crystal  symmetry  theory  remark  result
HgTe  Pnma  optB88-vdW  -  conventional cell volume 268.5 Å³; number of atoms in the cell 8
BaDy2CuO5  Pnma  HSE06+D3  -  conventional cell volume 473.8 Å³; number of formula units Z 4
Cs₂LiMoF₆  Fm3̄m  mBEEF  -  conventional cell volume (40 atoms) 668.5 Å³
YScSn2  Pm  MS-B86bl  -  conventional cell volume (Z = 1) 103.2 Å³
TaWS₂Se₂  P3̄m1  r²SCAN+D3(BJ)-ATM  -  conventional cell volume 242.0 Å³; number of formula units Z 2; volume per atom 20.16 Å³
RuRh3Sn8  P422  HSE06  -  conventional cell volume (Z = 1) 232.4 Å³
zinc-blende BP  -  PBE  -  conventional cell volume (Z = 4) 93.86 Å³
InGa₂N₃  P3m1  PBE  -  conventional cell volume (12 atoms) 158.1 Å³; volume per atom 13.17 Å³
HfTiFe₄  F4̄3m  PBEsol  doubtful  conventional cell volume 310.2 Å³; number of formula units Z 4
Pd₅SnSi  P4/mmm  r2SCAN  -  conventional cell volume (Z = 1) 109.8 Å³
Cu₅Pt₃  P4/mmm  PBEsol  -  conventional cell volume 102.8 Å³; number of atoms in the cell 8; volume per atom 12.85 Å³
MgMnCu₄Cd₂  P4/mmm  vdW-DF2  -  conventional cell volume (Z = 1) 134.3 Å³